compound; symmetry; method; density of states at the Fermi level [per eV per atom]
Ba3Ir2Zn; P21/c; r²SCAN; 0.42
CsNa3Hg; #11; r²SCAN; 0.50
HfTi5Zn4; #123; r²SCAN; 0.57
Sr2Mg2Al15; R-3m; r²SCAN; 0.34
Rh2SnBi; P-6m2; r²SCAN; 0.45
Ti2NiCu3; #70; r²SCAN; 0.28
CaCrOTe2; #12; r²SCAN; 0.34
AuSb4Te7; #164; r2SCAN+rVV10; 0.29
Y2Zn3Sn; #25; r²SCAN; 0.62
Y4CNSe2; #10; r²SCAN; 0.25
Hf6CoTe2; #189; r²SCAN; 0.48
PtInGa4; #11; r²SCAN; 0.30
NiAuZn2; #139; r²SCAN; 0.32
Y8PtTe4S3; #166; r2SCAN+rVV10; 0.39
La6PdTe2; #189; r2SCAN+rVV10; 0.81
La2Pt2In; P4/mbm; r²SCAN; 0.64